Simulation summary

tetragonal Mn2NiCuSb2 (manganese nickel copper antimonide) (P-4m2, #115)
functional: DFT (PBE)
cell volume V (6 atoms): 108.4 Å³
volume per atom: 18.07 Å³

Mg2Pd5Hg2Cd (P4/mmm)
functional: r2SCAN meta-GGA
unit cell volume (10 atoms): 166.4 Å³

orthorhombic Ti3NbN2 (titanium niobium nitride) (Imma, #74)
functional: r2SCAN meta-GGA
volume of the conventional unit cell: 303.9 Å³
number of atoms in the cell: 24

orthorhombic ZrW3Si4 (zirconium tungsten silicide) (Pmm2, #25)
functional: DFT (PBEsol)
unit-cell volume (8 atoms): 122.6 Å³

tetragonal intermetallic LuTiGa (P4/nmm, #129)
functional: r2SCAN meta-GGA
volume of the unit cell: 122.4 Å³
number of formula units Z: 2
volume per atom: 20.40 Å³

trigonal InGaSb2 (indium gallium antimonide) (P3m1, #156)
functional: DFT (PBE)
cell volume: 399.4 Å³
number of formula units Z: 3

monoclinic C4BiSbO6 (Cm, #8)
functional: HSE06+D3
volume of the conventional unit cell (Z = 2): 334.2 Å³

InGaP2 (Cm)
functional: r2SCAN meta-GGA
unit cell volume: 365.9 Å³
number of formula units Z: 4

LiZrNiIn (P-43m)
functional: DFT (PBEsol)
conventional cell volume (16 atoms): 260.5 Å³

Ga3Al2P5 (Cm)
functional: SevenNet-0 (machine-learned potential)
unit cell volume: 417.5 Å³
number of formula units Z: 2

TeO3 (R-3c)
functional: HSE06 hybrid DFT
cell volume V (hexagonal axes): 275.8 Å³
number of atoms in the cell: 24

rhombohedral KNa(BH4)2 (R-3m, #166)
functional: r2SCAN meta-GGA
volume of the conventional unit cell (hexagonal axes): 368.6 Å³
number of formula units Z: 3

rhombohedral intermetallic Ni2Cu3 (R-3m, #166)
functional: r2SCAN meta-GGA
unit cell volume (hexagonal axes, 15 atoms): 164.4 Å³

tetragonal Ga2AlP3 (gallium aluminum phosphide) (I-4m2, #119)
functional: r2SCAN meta-GGA
unit-cell volume: 243.9 Å³
number of formula units Z: 2

LaMg3N3 (I4132)
functional: r2SCAN meta-GGA
cell volume: 833.3 Å³
number of formula units Z: 8

tetragonal intermetallic Ag4In (I4/m, #87)
functional: r2SCAN meta-GGA
unit cell volume: 181.4 Å³
number of formula units Z: 2